First-principles data

NiVB$_3$ (space group Cmcm, #63) was studied in GGA-PBEsol, where its unit-cell volume (20 atoms) equals 155.0 Å³.
PuCs$_4$F$_{10}$ (space group I4/m, #87) was studied in r2SCAN meta-GGA, where its unit cell volume equals 690.6 Å³ and its number of formula units Z equals 2.
Within PET-MAD-S 1.6 (machine-learned potential), polar orthorhombic HfO$_2$ (space group Pca2$_1$, #29) is found to have a volume of the unit cell of 133.7 Å³, a number of atoms in the cell of 12 and a volume per atom of 11.14 Å³.
Within MACE-MPA-0 (machine-learned potential), ZrSi2 (space group P6/mmm) is found to have a cell volume of 50.67 Å³ and a number of atoms in the cell of 3.
CeNi4Zn (space group P-6m2) was studied in r2SCAN meta-GGA, where its cell volume equals 83.88 Å³ and its number of atoms in the cell equals 6.
NiCa$_7$Ge (space group P-6m2, #187) was studied in r2SCAN meta-GGA, where its cell volume (9 atoms) equals 330.6 Å³.
Within r2SCAN meta-GGA, InAl3P4 (space group P3m1) is found to have a cell volume (8 atoms) of 174.2 Å³.
Within HSE06 hybrid DFT, MgSbS$_2$Br (space group C2/m, #12) is found to have a unit-cell volume of 478.3 Å³, a number of atoms in the cell of 20 and a volume per atom of 23.91 Å³.
AlB$_3$P$_4$ (space group P-43m, #215) was studied in GGA-PBEsol, where its unit cell volume (8 atoms) equals 109.5 Å³.
Within r2SCAN meta-GGA, Cs4RbZn3F12 (space group Im-3m) is found to have a volume of the conventional unit cell of 686.0 Å³ and a number of formula units Z of 2.
Within r2SCAN meta-GGA, Nb$_2$Ti$_3$KN$_6$ (space group P-3m1, #164) is found to have a volume of the conventional unit cell (Z = 1) of 132.2 Å³.
WNa$_2$S$_4$ (space group P-42$_1$c, #114) was studied in GGA-PBE, where its cell volume (14 atoms) equals 409.9 Å³ and its volume per atom equals 29.28 Å³.
Within PET-OMat-S (machine-learned potential), PuSi (space group Pnma, #62) is found to have a unit cell volume of 172.8 Å³ and a number of formula units Z of 4.
Within r2SCAN meta-GGA, Gd3Tm3AuBi2 (space group P-62m) is found to have a unit cell volume of 255.3 Å³ and a number of formula units Z of 1.
ZnCd$_2$Mg$_2$S$_3$Se$_2$ (space group Cm, #8) was studied in r2SCAN meta-GGA, where its volume of the conventional unit cell equals 486.8 Å³ and its number of formula units Z equals 2.
Within r²SCAN+U, SnFeCdCuO$_5$ (space group Pmn2$_1$, #31) is found to have a conventional cell volume (Z = 2) of 229.3 Å³.
Y2MnV3Al4C2 (space group Fmmm) was studied in r²SCAN+rVV10 (remark: not the ground state), where its unit cell volume equals 745.2 Å³ and its number of formula units Z equals 4.
Sn$_4$InCa (space group Immm, #71) was studied in SCAN+rVV10, where its volume of the conventional unit cell (Z = 2) equals 324.2 Å³.
SnPd$_3$GeSb (space group Pnma, #62) was studied in r2SCAN meta-GGA, where its unit cell volume equals 452.9 Å³, its number of atoms in the cell equals 24 and its volume per atom equals 18.87 Å³.
Within DFT-LDA, SnGe7Si4 (space group P1) is found to have a cell volume V of 265.9 Å³ and a number of formula units Z of 1.
Within GGA-PBEsol, OsSr$_2$C$_2$ (space group Pnma, #62) is found to have a unit cell volume of 395.6 Å³ and a number of atoms in the cell of 20.
Al$_2$BiLaO$_6$ (space group R3, #146) was studied in PET-OMat-S (machine-learned potential), where its unit cell volume (hexagonal axes, 30 atoms) equals 335.9 Å³.
Co$_2$YLaO$_6$ (space group R32, #155) was studied in GGA-PBE, where its cell volume (hexagonal axes) equals 326.4 Å³ and its number of atoms in the cell equals 30.
Within SevenNet-0 (machine-learned potential), CdCaBaSb$_2$ (space group Cmc2$_1$, #36) is found to have a cell volume of 680.5 Å³, a number of atoms in the cell of 20 and a volume per atom of 34.03 Å³.